DFT results

Task: estimate the r2SCAN+rVV10 result for a neutral Se vacancy in AgZn2GaSe4 [I-42m].
Answer: total magnetic moment difference (cell with one vacancy minus perfect cell) 0.00 μ_B